Calculated properties

BaSrRhP (Amm2, orthorhombic) by r²SCAN+rVV10 → CIE 1976 lightness 74, CIELAB a* (+ red, − green) 3, yellowness (b*) 6, C* 6
MgInGaTe4 (I-4, tetragonal) by HSE06 + spin-orbit coupling → ratio of electrical conductivity to relaxation time at 900 K without doping 6.9e-05 ×10¹⁸ per Ω m s